LaCoNb2O7Cl in P4/mmm / r²SCAN / E_f: -2.76 eV per atom
Ca1 Li4 O1 in P4/nmm, #129, (0 0 1) surface / RPBE / adsorption energy of atomic nitrogen at the GGA-RPBE level: -0.64 eV
Hf1 In2 Ni4 Zr1 in P-6m2, #187 / r²SCAN / Fermi-level density of states: 0.60 per eV per atom
Y4Te2SeS4 in C2/m, at 300 K / r²SCAN+rVV10 / Λ_median of heat-carrying phonons: 26 nm / median vg of heat-carrying phonons: 2.3 km s⁻¹ / κ-weighted median phonon relaxation time: 11 ps
Ba1 Mg5 Sb4 in P-3m1, #164 / r²SCAN+rVV10 / density ρ: 4.27 g/cm³ / E_hull (compound itself excluded from the hull): 12 meV/atom / atomization energy per atom: 2.96 eV per atom
P4 Sc1 Y3 in Cmmm, #65 / r²SCAN / reflectance at 450 nm: 36 % / reflectance at 550 nm: 37 % / reflectance at 633 nm: 38 % / reflectance at 650 nm: 38 %
Br2 Li1 Rb1 in Immm, #71, uniaxial strain ε = -0.75% along [100] / r²SCAN+SOC / energy relative to the unstrained structure: 0.132 meV/atom / σ (uniaxial, tension positive): -0.179 GPa
C12H20OS4 in P-1, #2 / r²SCAN+rVV10 / average QTAIM atomic volume of C: 8.6 Å^3 / average QTAIM atomic volume of H: 6.3 Å^3 / average QTAIM atomic volume of O: 17.8 Å^3 / average QTAIM atomic volume of S: 23.2 Å^3
thiospinel CoFe2S4 / r²SCAN / net spin moment: 0.77 Bohr magnetons per atom
Ag3 As2 K3 in R-3m, #166, hole-type charge carriers / r²SCAN + spin-orbit coupling / thermoelectric power (TEP) at 900 K with doping of 1e+18 per cubic centimetre: 704 uV/K / thermoelectric power (TEP) at 900 K with doping of 1e+19 per cubic centimetre: 514 uV/K / thermoelectric power (TEP) at 900 K with doping of 1e+20 per cubic centimetre: 324 uV/K / thermoelectric power (TEP) at 900 K with doping of 1e+21 per cubic centimetre: 165 uV/K
Bi3 O2 S3 in I4/mmm, #139 / r²SCAN + spin-orbit coupling (remark: The undoped crystal's own electrons and holes change the coefficient by 10 μV/K or more up to 10¹⁹ per cm³ at 300 K, up to 10²⁰ at 600 K and up to 10²¹ at 900 K, and the second set's often at heavier doping and lower temperature too. Those values, of which some even have their sign reversed, hang on the gap, and on giving electrons and holes the same relaxation time. r2SCAN usually makes a gap too narrow. HSE06 gives these bands a gap of 0.36 eV) / intrinsic carrier concentration at 300 K: 5e+18 cm^-3 / intrinsic carrier concentration at 600 K: 3.3e+19 cm^-3 / intrinsic carrier concentration at 900 K: 7.5e+19 cm^-3
AlB2-type BaGa2 / GAM (remark: without LO-TO splitting) / highest-frequency Γ mode without LO–TO splitting: 180 cm^-1
Cu1 Ni1 Rh1 Zn1 in F-43m, #216 / PBEsol+DMFT / maximum long-time d-shell magnetic moment in the paramagnetic phase: 0.323 μB / largest instantaneous d-shell magnetic moment: 1.077 μB
Tl2PbI2Br2 in I4/mmm / r²SCAN+rVV10 shifted to the HSE06 gap / n∞: 2.31 / electronic part of the relative permittivity (εel): 5.33 / real refractive index (589 nm): 2.53 / long-wavelength Δn: 0.242 / optical birefringence at 589 nm: 0.291 / direct optical absorption onset E_onset at 1 μm⁻¹: 2.55 eV
LiNbO3-type ZnSnO3 in R3c, +4.5% uniaxial strain along [1-100], other dimensions held / GLLB-SC / calculated electronic band gap: 2.77 eV; vs experiment: unstrained ZnSnO3 (R3c): band gap = 3.4 eV
Br3 P1 S2 Sr6 in C2/m, #12 / r²SCAN+rVV10 / reflectance trough wavelength: 650 nm / minimum reflectance of the dip: 1 %
Bi2 Cs1 In1 Rb2 in Ibam, #72 / r²SCAN+rVV10 / convex hull distance ΔE_hull: 24 meV/atom / atomization energy per atom: 2.18 eV per atom / density ρ: 4.96 g/cm³ / SOC-corrected formation energy: -0.486 eV per atom
Mg1 Ni1 Pt2 Ti2 Zn2 in P-4m2, #115 / r²SCAN (remark: metallic, and in good metals electrons carry most of the heat) / Pugh ratio (K/G): 3.11 / vl: 4.74 km s⁻¹ / transverse wave speed cT: 2.25 km s⁻¹ / average sound velocity: 2.53 km s⁻¹ / Debye temp.: 308 K / amorphous limit of the lattice thermal conductivity: 0.86 W m⁻¹ K⁻¹
Cu3 Pt2 Zn6 in P1, #1 / r²SCAN / Pt 5d orbital occupancy per atom: 9.3 / band center ε_5d − EF of occupied Pt states: -3.60 eV / Cu 3d orbital occupancy per atom: 9.8 / band center ε_3d − EF of occupied Cu states: -3.21 eV / Zn 3d orbital occupancy per atom: 10 / band center ε_3d − EF of occupied Zn states: -7.79 eV
Al5 Fe2 V1 in I4/mmm, #139 / r²SCAN / V 3d orbital occupancy per atom: 4.2 / band center ε_3d − EF of occupied V states: -1.75 eV / Fe 3d orbital occupancy per atom: 6.9 / band center ε_3d − EF of occupied Fe states: -2.77 eV / Al 3p orbital occupancy per atom: 2.3 / band center ε_3p − EF of occupied Al states: -4.30 eV
V2O3F in Cmcm / r²SCAN+U and HSE06 / electronic part of the relative permittivity (εel): 5.03 / ε_ionic: 7.08 / real part of the refractive index: 2.24 / birefringence Δn: 0.132 / sub-bandgap reflectance: 0.147 / electronic dipole polarizability: 8.88 Å³ per formula unit
Ga0.9375Al0.0625N/AlN heterojunction, (0001) orientation, at the in-plane lattice constant of GaN / HSE06 + spin-orbit coupling (remark: this method failed a lab check: barrier for holes) / valence band offset ΔEv (positive if lower in AlN): 0.453 eV
Ni5PdAl6 in Cmmm / r²SCAN / real part of the relative permittivity at 633 nm: 0.48 / imaginary part of the relative permittivity at 633 nm: 5.8
Al3 K1 Li1 Pt3 Zn2 in P4/nmm, #129 / r²SCAN+rVV10 / E_f: -0.65 eV per atom